- Ca4SbAsO [No. 107]: DFT-r2SCAN average longitudinal optical (LO) phonon energy 32 meV